| crystal | space group | method | remark | result |
|---|---|---|---|---|
| WFeIr₆ | P4/mmm | LDA | - | magnetic moment per formula unit 0.00 μB |
| V7Os | I4/mmm | r²SCAN | the magnetic order is undecided | total spin moment per formula unit 0.00 μB |